DFT results

r2SCAN gives Sr3LaPt2 (C2/m) an E_above_hull of 29 meV/atom, a cohesive energy (E_coh) of 4.22 eV atom⁻¹, a density of states at the Fermi energy of 0.56 per eV per atom, an unrenormalized Sommerfeld coefficient γ0 of 7.86 mJ/(mol K²), a crystal density of 6.06 g/cm^3 and an energy of formation including the spin-orbit interaction of -0.742 eV atom⁻¹.

r2SCAN predicts that HfTaNb (I4mm) has an E_above_hull of 74 meV/atom, a cohesive energy (E_coh) of 6.85 eV atom⁻¹, a density of states at the Fermi energy of 1.29 per eV per atom, an unrenormalized Sommerfeld coefficient γ0 of 9.12 mJ/(mol K²), a crystal density of 12.88 g/cm^3 and an energy of formation including the spin-orbit interaction of 0.067 eV atom⁻¹.

r2SCAN gives LaMgCu2Zn (I-4m2) an E_above_hull of 50 meV/atom, a cohesive energy (E_coh) of 3.17 eV atom⁻¹, a density of states at the Fermi energy of 0.64 per eV per atom, an unrenormalized Sommerfeld coefficient γ0 of 7.50 mJ/(mol K²) and a crystal density of 6.11 g/cm^3.

r2SCAN gives AgNi4Se8 (F-43m) an E_above_hull of 38 meV/atom, a cohesive energy (E_coh) of 3.48 eV atom⁻¹, a density of states at the Fermi energy of 0.55 per eV per atom, an unrenormalized Sommerfeld coefficient γ0 of 16.9 mJ/(mol K²) and a crystal density of 6.15 g/cm^3.

r2SCAN gives Mg2Zr2Pd3 (R3m) an E_above_hull of 78 meV/atom, a cohesive energy (E_coh) of 4.42 eV atom⁻¹, a density of states at the Fermi energy of 0.40 per eV per atom, an unrenormalized Sommerfeld coefficient γ0 of 6.65 mJ/(mol K²) and a crystal density of 6.88 g/cm^3.

r2SCAN gives LaNi2GeAs (P4/nmm) an E_above_hull of 37 meV/atom, a cohesive energy (E_coh) of 4.85 eV atom⁻¹, a density of states at the Fermi energy of 0.48 per eV per atom, an unrenormalized Sommerfeld coefficient γ0 of 5.60 mJ/(mol K²) and a crystal density of 7.94 g/cm^3.

r2SCAN predicts that Zr2Pd3Cu4 (C2/m) has an E_above_hull of 102 meV/atom, a cohesive energy (E_coh) of 4.75 eV atom⁻¹, a density of states at the Fermi energy of 0.38 per eV per atom, an unrenormalized Sommerfeld coefficient γ0 of 8.10 mJ/(mol K²) and a crystal density of 9.39 g/cm^3.

r²SCAN+rVV10 gives Ba4Pt2Bi5 (P2/m) an E_above_hull of 44 meV/atom, a cohesive energy (E_coh) of 3.95 eV atom⁻¹, a density of states at the Fermi energy of 0.35 per eV per atom, an unrenormalized Sommerfeld coefficient γ0 of 9.2 mJ/(mol K²), a crystal density of 8.76 g/cm^3 and an energy of formation including the spin-orbit interaction of -0.860 eV atom⁻¹.

r2SCAN predicts that Pd3Cu3Al2 (Pmmm) has an E_above_hull of 48 meV/atom, a cohesive energy (E_coh) of 4.40 eV atom⁻¹, a density of states at the Fermi energy of 0.26 per eV per atom, an unrenormalized Sommerfeld coefficient γ0 of 4.88 mJ/(mol K²) and a crystal density of 8.83 g/cm^3.

r2SCAN predicts that HfTaW (Imma) has an E_above_hull of 14 meV/atom, a cohesive energy (E_coh) of 7.50 eV atom⁻¹, a density of states at the Fermi energy of 1.15 per eV per atom, an unrenormalized Sommerfeld coefficient γ0 of 8.16 mJ/(mol K²), a crystal density of 15.87 g/cm^3 and an energy of formation including the spin-orbit interaction of -0.067 eV atom⁻¹.

r2SCAN predicts that CoAuSe2 (P63/mmc) has an E_above_hull of 0.0 meV/atom, a cohesive energy (E_coh) of 3.56 eV atom⁻¹, a density of states at the Fermi energy of 0.06 per eV per atom, an unrenormalized Sommerfeld coefficient γ0 of 0.56 mJ/(mol K²), a crystal density of 8.72 g/cm^3 and an energy of formation including the spin-orbit interaction of -0.247 eV atom⁻¹.

r²SCAN+rVV10 predicts that Sc2AsBrCl (P3m1) has an E_above_hull of 2 meV/atom, a cohesive energy (E_coh) of 4.79 eV atom⁻¹, a density of states at the Fermi energy of 0.31 per eV per atom, an unrenormalized Sommerfeld coefficient γ0 of 3.60 mJ/(mol K²) and a crystal density of 4.02 g/cm^3.

r2SCAN gives Sr2Pd5Zn5 (Pmmm) an E_above_hull of 27 meV/atom, a cohesive energy (E_coh) of 3.21 eV atom⁻¹, a density of states at the Fermi energy of 0.31 per eV per atom, an unrenormalized Sommerfeld coefficient γ0 of 8.8 mJ/(mol K²) and a crystal density of 7.83 g/cm^3.

r2SCAN predicts that PdCuAg (I4mm) has an E_above_hull of 49 meV/atom, a cohesive energy (E_coh) of 3.67 eV atom⁻¹, a density of states at the Fermi energy of 0.29 per eV per atom, an unrenormalized Sommerfeld coefficient γ0 of 2.01 mJ/(mol K²) and a crystal density of 10.59 g/cm^3.

r2SCAN predicts that Dy5Tl3 (I4/mcm) (remark: 4f levels left out) has an E_above_hull of 30 meV/atom, a density of states at the Fermi energy of 0.54 per eV per atom, an unrenormalized Sommerfeld coefficient γ0 of 10.24 mJ/(mol K²), a crystal density of 10.33 g/cm^3 and an energy of formation including the spin-orbit interaction of -0.467 eV atom⁻¹.

r2SCAN gives Pd8Pt2Bi (C2/m) an E_above_hull of 15 meV/atom, a cohesive energy (E_coh) of 4.33 eV atom⁻¹, a density of states at the Fermi energy of 1.10 per eV per atom, an unrenormalized Sommerfeld coefficient γ0 of 28.6 mJ/(mol K²), a crystal density of 13.94 g/cm^3 and an energy of formation including the spin-orbit interaction of -0.089 eV atom⁻¹.

r²SCAN+rVV10 gives Sr6IrSb2 (P-62m) an E_above_hull of 65 meV/atom, a cohesive energy (E_coh) of 3.50 eV atom⁻¹, a density of states at the Fermi energy of 0.38 per eV per atom, an unrenormalized Sommerfeld coefficient γ0 of 8.01 mJ/(mol K²) and a crystal density of 5.19 g/cm^3.

r2SCAN gives Ba2ZnTcO6 (Fm-3m) an E_above_hull of 0.0 meV/atom, a cohesive energy (E_coh) of 5.19 eV atom⁻¹, a density of states at the Fermi energy of 0.44 per eV per atom, an unrenormalized Sommerfeld coefficient γ0 of 10.4 mJ/(mol K²) and a crystal density of 6.72 g/cm^3.

r2SCAN gives LuCoGe2 (Cmcm) an E_above_hull of 51 meV/atom, a cohesive energy (E_coh) of 4.72 eV atom⁻¹, a density of states at the Fermi energy of 0.40 per eV per atom, an unrenormalized Sommerfeld coefficient γ0 of 3.80 mJ/(mol K²) and a crystal density of 9.32 g/cm^3.

r2SCAN predicts that PrPdAl (P-62m) has an E_above_hull of 8 meV/atom, a density of states at the Fermi energy of 0.59 per eV per atom, an unrenormalized Sommerfeld coefficient γ0 of 4.14 mJ/(mol K²) and a crystal density of 7.06 g/cm^3.

r²SCAN+rVV10 predicts that Cu2CdIn2Se5 (Cm) has an E_above_hull of 11 meV/atom, a cohesive energy (E_coh) of 3.40 eV atom⁻¹, a density of states at the Fermi energy of 0.005 per eV per atom, an unrenormalized Sommerfeld coefficient γ0 of 0.11 mJ/(mol K²) and a crystal density of 5.73 g/cm^3.

r2SCAN gives Cu3Ag (P4/nmm) an E_above_hull of 81 meV/atom, a cohesive energy (E_coh) of 3.56 eV atom⁻¹, a density of states at the Fermi energy of 0.28 per eV per atom, an unrenormalized Sommerfeld coefficient γ0 of 2.64 mJ/(mol K²) and a crystal density of 9.58 g/cm^3.

r2SCAN gives Sr2Au2Ga (C2/m) an E_above_hull of 44 meV/atom, a cohesive energy (E_coh) of 3.38 eV atom⁻¹, a density of states at the Fermi energy of 0.67 per eV per atom, an unrenormalized Sommerfeld coefficient γ0 of 7.90 mJ/(mol K²), a crystal density of 8.05 g/cm^3 and an energy of formation including the spin-orbit interaction of -0.733 eV atom⁻¹.

r²SCAN+rVV10 gives KTl2TcBr8 (P2/m) an E_above_hull of 100 meV/atom, a cohesive energy (E_coh) of 2.88 eV atom⁻¹, a density of states at the Fermi energy of 0.29 per eV per atom, an unrenormalized Sommerfeld coefficient γ0 of 8.3 mJ/(mol K²), a crystal density of 5.03 g/cm^3 and an energy of formation including the spin-orbit interaction of -0.840 eV atom⁻¹.

r²SCAN+rVV10 gives Ca3Y4Te8 (C2/m) an E_above_hull of 22 meV/atom, a cohesive energy (E_coh) of 4.69 eV atom⁻¹, a density of states at the Fermi energy of 0.28 per eV per atom, an unrenormalized Sommerfeld coefficient γ0 of 9.9 mJ/(mol K²), a crystal density of 5.22 g/cm^3 and an energy of formation including the spin-orbit interaction of -1.742 eV atom⁻¹.

r²SCAN+rVV10 gives FrEuMnSe3 (Cmcm) an E_above_hull of 27 meV/atom, a density of states at the Fermi energy of 0.60 per eV per atom, an unrenormalized Sommerfeld coefficient γ0 of 8.46 mJ/(mol K²), a crystal density of 5.70 g/cm^3 and an energy of formation including the spin-orbit interaction of -1.524 eV atom⁻¹.

r2SCAN predicts that PtAsS (Pca21) has an E_above_hull of 79 meV/atom, a cohesive energy (E_coh) of 4.28 eV atom⁻¹, a density of states at the Fermi energy of 0.44 per eV per atom, an unrenormalized Sommerfeld coefficient γ0 of 3.12 mJ/(mol K²), a crystal density of 9.31 g/cm^3 and an energy of formation including the spin-orbit interaction of -0.426 eV atom⁻¹.

r2SCAN predicts that Zr6Rh2N (P21/c) has an E_above_hull of 54 meV/atom, a cohesive energy (E_coh) of 6.34 eV atom⁻¹, a density of states at the Fermi energy of 0.71 per eV per atom, an unrenormalized Sommerfeld coefficient γ0 of 15.03 mJ/(mol K²) and a crystal density of 7.36 g/cm^3.

r2SCAN gives La6Ni2Cu (Immm) an E_above_hull of 29 meV/atom, a cohesive energy (E_coh) of 4.24 eV atom⁻¹, a density of states at the Fermi energy of 0.91 per eV per atom, an unrenormalized Sommerfeld coefficient γ0 of 19.26 mJ/(mol K²) and a crystal density of 6.69 g/cm^3.

r2SCAN gives LaNiPtSn2 (P4/nmm) an E_above_hull of 28 meV/atom, a cohesive energy (E_coh) of 4.92 eV atom⁻¹, a density of states at the Fermi energy of 0.58 per eV per atom, an unrenormalized Sommerfeld coefficient γ0 of 6.80 mJ/(mol K²), a crystal density of 9.80 g/cm^3 and an energy of formation including the spin-orbit interaction of -0.753 eV atom⁻¹.

r²SCAN+rVV10 gives Cu6NbWTe8 (P-4m2) an E_above_hull of 40 meV/atom, a cohesive energy (E_coh) of 3.92 eV atom⁻¹, a density of states at the Fermi energy of 0.32 per eV per atom, an unrenormalized Sommerfeld coefficient γ0 of 12.0 mJ/(mol K²), a crystal density of 6.87 g/cm^3 and an energy of formation including the spin-orbit interaction of -0.161 eV atom⁻¹.

r2SCAN gives NiAu6Zn2 (C2/m) an E_above_hull of 38 meV/atom, a cohesive energy (E_coh) of 3.22 eV atom⁻¹, a density of states at the Fermi energy of 0.30 per eV per atom, an unrenormalized Sommerfeld coefficient γ0 of 6.48 mJ/(mol K²), a crystal density of 15.87 g/cm^3 and an energy of formation including the spin-orbit interaction of -0.105 eV atom⁻¹.